DFT results

According to a symmetry test for polarity (on r2SCAN's structure), K2GeCl4F2 [#12] has a theoretical polarization switching field of 0.0 MV/cm.
At the a symmetry test for polarity (on r2SCAN's structure) level, Na3YF6 [#2] shows a theoretical polarization switching field of 0.0 MV/cm.
According to a switching path (energies and Berry phases in r2SCAN), CaCl2 [#29] has a theoretical polarization switching field of 22.7 MV/cm.
According to a switching path (energies and Berry phases in r2SCAN+rVV10), ScO(OH) [R3m] has a theoretical polarization switching field of 14.0 MV/cm.
According to a symmetry test for polarity (on r2SCAN+rVV10's structure), Mg3MnSe4 [#215] has a theoretical polarization switching field of 0.0 MV/cm.